Simulation summary

Calculations on LaTi2Pd2 in Fmmm with PBEsol (remark: doubtful: it relaxed to a cell whose proportions differ from the given one's by over 8%) yield a unit cell volume of 403.4 Å³ and a number of atoms in the cell of 20.
With r2SCAN, we obtain for face-centered cubic barium a volume of the unit cell of 268.6 Å³ and a number of atoms in the cell of 4.